## CuTaO3F (space group P-1), element: O, hole: whole
r²SCAN results
distance of the first peak above the first inflection: -1.4 eV